Computed values

DFT-r2SCAN run on tetragonal SrCu₂Sb₂ in I4/mmm finished: heat of formation = -0.45 eV per atom
r²SCAN+rVV10 run on WSnSSe3 in Cm finished: heat of formation = -0.38 eV per atom
DFT (LDA) run on rhombohedral PbHg₄Se₂Te₃ in R3m finished: heat of formation = -0.12 eV per atom
DFT-r2SCAN run on rhombohedral CuMgIn₄S₈ in R3m finished: heat of formation = -0.80 eV per atom